According to r2SCAN+rVV10, orthorhombic CsRb2PuBr5 (space group Immm) has a net magnetization of 0.19 T and a spin polarization ratio at the Fermi level of 77 %.
According to r²SCAN, tetragonal NiPt2Zn (space group I4/mmm) has a net magnetization of 0.29 T and a spin polarization ratio at the Fermi level of -57 %.